HfZrNi2Ge2 (P-4m2) by r²SCAN -> cell volume V (6 atoms) 99.48 Å³
TlHgIrCl$_6$ (thallium mercury iridium chloride) (P312, no. 149) by r2SCAN+rVV10 -> cell volume (Z = 1) 252.9 Å³, volume per atom 28.10 Å³
Ba$_2$SrAs$_2$ (barium strontium arsenide) (P2$_1$/c, no. 14) by r2SCAN+rVV10 -> unit cell volume 744.6 Å³, number of atoms in the cell 20
cubic Laves phase TaCo$_2$ by LDA -> unit-cell volume (24 atoms) 286.2 Å³
intermetallic CdZr$_2$Mo (P4/mmm, no. 123) by PET-MAD-S 1.6 (machine-learned potential) -> unit cell volume (Z = 1) 81.65 Å³
K$_6$MgCl$_8$ (potassium magnesium chloride) (Fm$\bar{3}$m, no. 225) by r²SCAN -> volume of the conventional unit cell (60 atoms) 1897 Å³
GeSi$_3$ (P3m1, no. 156) by LDA -> unit cell volume 81.21 Å³, number of formula units Z 1
KO$_4$Cl (I4$_1$/a, no. 88) by PBE -> volume of the unit cell (24 atoms) 386.9 Å³